DFT results

Calculations on Ba$_{2}$NF (space group #164) with r2SCAN yield an electron mass (in the ab plane) of 0.70 m_e and an electron mass (along c) of 0.66 m_e.

Calculations on Rh substituting for Co (8-fold site) in Co3Cu2Al8 (space group Cmmm) (1 in 6) with PBEsol yield a substitution energy of -0.96 eV.

With r2SCAN+U, we obtain for Mn$_{3}$Fe$_{2}$O$_{8}$ (space group #31) an other spins edge below the valence band top of 1.50 eV and an other spins edge above the conduction band bottom of 1.58 eV.

With HSE06, we obtain for ZrSi$_{2}$ (space group #180) a bulk modulus of 143 GPa.

With PBEsol+DMFT, we obtain for PtCuF$_{4}$ (space group #71) (under uniaxial strain of +1.5% in the [100] direction) a largest lasting moment of a d shell in the paramagnet of 0.963 μB and a largest instantaneous moment of a d shell of 0.994 μB.

With r2SCAN, we obtain for delafossite-type CuTaN$_{2}$ a highest polar longitudinal frequency of 708 cm-1.

Calculations on Ba2PtAg (space group Amm2) with r2SCAN yield a wavelength (dip in reflectance) of 530 nm and a reflectance (dip in reflectance) of 38 %.

With r2SCAN+rVV10, we obtain for MnTiTe$_{4}$ (space group #10) a states at Fermi level with spin-orbit coupling of 0.39 per eV per atom.